DFT results

Q: What does HSE06 give for the CaZnSbH (11-20) surface (#160) (4.3 Å slab)?
A: The conduction band minimum below the vacuum level is 2.5 eV.